First-principles data

MS1 run on hexagonal SiGe in P-6m2, No. 187 finished: volume of the conventional unit cell = 171.0 Å³, number of atoms in the cell = 8
r2SCAN meta-GGA run on TaCo5Al4 in P4/mmm finished: cell volume V (10 atoms) = 117.5 Å³
DFT (PBE) run on Y2ScInN4 in Pmmm finished: unit-cell volume = 108.9 Å³, number of formula units Z = 1, volume per atom = 13.62 Å³
r2SCAN+rVV10 run on rhombohedral PtB in R-3m, No. 166 finished: cell volume (hexagonal axes, 12 atoms) = 138.7 Å³
LAK run on Ga4As3P in P-43m finished: unit cell volume = 185.6 Å³, number of formula units Z = 1
DFT-LDA run on rocksalt ScP finished: cell volume V = 141.0 Å³, number of atoms in the cell = 8
MACE-MPA-0+D3(BJ) (machine-learned potential) run on hexagonal Ag2InAlO4 in P-6m2, No. 187 finished: unit cell volume = 207.5 Å³, number of formula units Z = 2, volume per atom = 12.97 Å³
DFT (PBEsol) run on tetragonal Pb3SnSe4 in P4/mmm, No. 123 finished: volume of the conventional unit cell (Z = 1) = 223.0 Å³
DFT (PBE) run on monoclinic GaAl5As6 in C2/m, No. 12 finished: cell volume (Z = 2) = 451.4 Å³
rSCAN run on AlB2-type ZrB2 in P6/mmm, No. 191 finished: unit-cell volume = 30.72 Å³, number of formula units Z = 1, volume per atom = 10.24 Å³
LAK run on Pd2BiAs in P-6m2 (remark: doubtful: it relaxed to a cell whose proportions differ from the given one's by over 8%) finished: unit-cell volume (Z = 1) = 87.37 Å³
HSE06 hybrid DFT run on tetragonal TaMnNiRh in I-4m2, No. 119 (remark: doubtful: it relaxed to a cell whose proportions differ from the given one's by over 8%) finished: cell volume (8 atoms) = 113.6 Å³